Computed values

| compound | symmetry | theory | result |
|---|---|---|---|
| Ge1 Mg2 S4 Zn1 | P4mm | r²SCAN | cell volume (Z = 1) 142.7 Å³ |
| TaV2Mn | Immm | TM | unit cell volume (8 atoms) 109.4 Å³ |
| Hf2 La1 Na1 Te6 | Amm2 | MACE-MPA-0 (machine-learned potential) | unit cell volume 719.9 Å³; number of formula units Z 2 |
| PdRh3Ni4As2P2 | Pmm2 | PBEsol | cell volume V (12 atoms) 149.7 Å³ |
| 4H-Si | P6_3/mmc | PBE | unit-cell volume 163.1 Å³; number of atoms in the cell 8 |
| Pr2NiSn4 | Pnma | r²SCAN | volume of the unit cell (Z = 4) 707.3 Å³ |
| AgBiBa6N2 | P-6m2 | r2SCAN+D3(BJ) | cell volume (10 atoms) 332.2 Å³ |
| Zr4Si3Ge | P2/m | PBE | unit cell volume 149.0 Å³; number of atoms in the cell 8 |
| Mg2 O5 Zn3 | R3m | PBE | conventional cell volume (hexagonal axes) 369.5 Å³; number of formula units Z 3; volume per atom 12.32 Å³ |
| Co1 Nb1 O4 | C2/m | r²SCAN | unit cell volume 281.3 Å³; number of formula units Z 4; volume per atom 11.72 Å³ |
| Cs2 H1 Sb1 Zn1 | P2_1/m | r²SCAN | cell volume V (Z = 2) 361.8 Å³ |
| Nb2 W3 | I4/mmm | PET-OMAD-S (machine-learned potential) | cell volume V (Z = 2) 163.7 Å³; volume per atom 16.37 Å³ |
| Ge1 Sn1 Te2 | P4/mmm | PBE | cell volume V 120.1 Å³; number of formula units Z 1 |
| Bi1 Cu2 In5 Ni2 | P3m1 | HSE06 | conventional cell volume (Z = 1) 193.5 Å³ |
| WTaAl2 | Cmmm | PBEsol | cell volume V 125.8 Å³; number of formula units Z 2 |
| Cr2 Te3 | P-31c | r²SCAN | unit cell volume 515.4 Å³; number of formula units Z 4 |